{"compound": "InB4NP4", "space_group": "R3m", "method": "r2SCAN+SOC", "unit-cell volume (hexagonal axes, Z = 3) [Å³]": 376.4}
{"compound": "Ag3BS3", "space_group": "R-3c", "method": "SevenNet-0 (machine-learned potential)", "remark": "doubtful: it relaxed to a cell whose proportions differ from the given one's by over 8%", "unit-cell volume (hexagonal axes) [Å³]": 1790, "number of formula units Z": 12}
{"compound": "Na5B6C2N4", "space_group": "P-3", "method": "r2SCAN+rVV10", "unit-cell volume (Z = 1) [Å³]": 305.0, "volume per atom [Å³]": 17.94}
{"compound": "Y2ZnGaGeAsO2", "space_group": "R3m", "method": "r2SCAN+rVV10", "unit-cell volume (hexagonal axes) [Å³]": 419.0, "number of formula units Z": 3}